CsCl-type GaIr; r²SCAN; magnetic moment per formula unit: 0.00 μB
MnP-type CoP; GGA-PBE; magnetic moment: 0.00 μB per formula unit
triclinic C8H12Cl4N4O2V2 (space group P-1); PBEsol+SOC; total magnetic moment per formula unit: 2.00 μB
ilmenite-type ZnTiO3 (space group R-3); r²SCAN; magnetic moment: 0.00 μB per formula unit